Computed values

| compound | symmetry | functional | average vacancy-set energy [eV] |
|---|---|---|---|
| HfTaMn | Imma | DFT-r2SCAN | 3.32 |
| FeCo2Sn3 | Pmma | DFT-r2SCAN | 0.86 |
| RhCuBe2 | P4/mmm | DFT-r2SCAN | 1.13 |